## KLi2SrH6 (Fm-3m)
r2SCAN results
crystallographic density Dx: 2.12 g/cm³
crystal binding energy relative to isolated atoms: 2.24 eV atom⁻¹
density of states at the Fermi energy: 0.243 per eV per atom

## Ta4CoRu2Os (I4/mmm)
r2SCAN results
crystallographic density Dx: 15.67 g/cm³
crystal binding energy relative to isolated atoms: 7.47 eV atom⁻¹
density of states at the Fermi energy: 0.68 per eV per atom

## Fe4Mn9Si3 (P-43m)
r2SCAN results
crystallographic density Dx: 7.05 g/cm³
crystal binding energy relative to isolated atoms: 3.98 eV atom⁻¹
density of states at the Fermi energy: 0.43 per eV per atom

## Nb2Ti2BaO6 (P4/mmm)
r2SCAN+rVV10 results
crystallographic density Dx: 6.24 g/cm³
energy above the convex hull of competing phases: 17 meV/atom
crystal binding energy relative to isolated atoms: 6.82 eV atom⁻¹
density of states at the Fermi energy: 0.16 per eV per atom

## BiBaTlCl6 (P3)
r2SCAN+rVV10 results
crystallographic density Dx: 5.01 g/cm³
crystal binding energy relative to isolated atoms: 3.51 eV atom⁻¹

## CdAg2Gd2 (P4/mbm)
r2SCAN results
crystallographic density Dx: 8.73 g/cm³
energy above the convex hull of competing phases: 19 meV/atom
crystal binding energy relative to isolated atoms: 3.25 eV atom⁻¹
density of states at the Fermi energy: 0.78 per eV per atom

## Sc3Pt2Rb3S10 (Cm)
r2SCAN+rVV10 results
crystallographic density Dx: 4.07 g/cm³
energy above the convex hull of competing phases: 19 meV/atom
crystal binding energy relative to isolated atoms: 4.71 eV atom⁻¹

## AcNiO3 (Pm-3m)
r2SCAN results
crystallographic density Dx: 9.40 g/cm³
energy above the convex hull of competing phases: -132 meV/atom
crystal binding energy relative to isolated atoms: 5.82 eV atom⁻¹
density of states at the Fermi energy: 0.11 per eV per atom

## Ga3Sb2HTe (Cmc21)
r2SCAN+D4 results
crystallographic density Dx: 5.12 g/cm³
energy above the convex hull of competing phases: 53 meV/atom

## YRh2Sn (Fm-3m)
r2SCAN results
crystallographic density Dx: 9.50 g/cm³
crystal binding energy relative to isolated atoms: 5.38 eV atom⁻¹
density of states at the Fermi energy: 0.49 per eV per atom

## InTlLa6 (Fm-3m)
r2SCAN+rVV10 results
crystallographic density Dx: 7.49 g/cm³
energy above the convex hull of competing phases: 2 meV/atom
crystal binding energy relative to isolated atoms: 4.16 eV atom⁻¹
density of states at the Fermi energy: 1.19 per eV per atom

## GaKHF3 (P4bm)
r2SCAN+rVV10 results
crystallographic density Dx: 3.30 g/cm³
crystal binding energy relative to isolated atoms: 3.82 eV atom⁻¹

## TaCS (P-3m1)
r2SCAN+rVV10 results
crystallographic density Dx: 8.17 g/cm³
energy above the convex hull of competing phases: 485 meV/atom
crystal binding energy relative to isolated atoms: 6.79 eV atom⁻¹
density of states at the Fermi energy: 0.17 per eV per atom

## PtSnS (Pca21)
r2SCAN results
crystallographic density Dx: 9.82 g/cm³
energy above the convex hull of competing phases: -106 meV/atom
crystal binding energy relative to isolated atoms: 4.63 eV atom⁻¹
measured: PtSnS (orthorhombic): density = 10.06 g/cm³ (X-ray density)

## C2H5OCl (P21)
r2SCAN+D4 results
crystallographic density Dx: 1.33 g/cm³
energy above the convex hull of competing phases: 383 meV/atom

## Ir3Si (I4/mcm)
r2SCAN results
crystallographic density Dx: 18.32 g/cm³
energy above the convex hull of competing phases: 28 meV/atom
crystal binding energy relative to isolated atoms: 6.88 eV atom⁻¹
density of states at the Fermi energy: 0.60 per eV per atom
measured: density = 18.511 g/cm³ (X-ray)